DFT results

Ba3Al10TiO20 in C2/m; r²SCAN; elastic constant (C46): 4.6 GPa
CaNi5Si3 in Cmcm; r²SCAN; absorption of a small sphere in water (400 to 700 nm): 21 μm²/μm³; absorption of a small sphere in water (700 to 1350 nm): 5.0 μm²/μm³